Simulation summary

formula; space group; method; remark; ΔE_mix vs. P-6m2 ScAgIn and P-6m2 ScAgAl [meV per atom]
ordered ScAgAl0.5In0.5; Pm, No. 6; LDA; doubtful: it includes the strain energy of another functional's geometry; 12.36